Calculated properties

Task: estimate the r2SCAN on a learned potential's paths result for migration of the Ru interstitial in Ru7B3 (P63mc) (path: the easiest that leads in all three directions).
Answer: 3D migration barrier 1.49 eV

Q: What does r2SCAN on a learned potential's paths give for Zn migration by the interstitial mechanism in HfTiZn2In (Amm2) (path: the easiest that leads in all three directions)?
A: The 3D migration barrier is 1.76 eV.